Calculated properties

## cubic BeZn3Te4 (P-43m, #215)
MACE-MPA-0 (machine-learned potential) results
cell volume V: 223.9 Å³
number of formula units Z: 1

## monoclinic N2S3Cl2 (P21, #4)
HSE06+D3 results
volume of the conventional unit cell: 310.6 Å³
number of atoms in the cell: 14
volume per atom: 22.18 Å³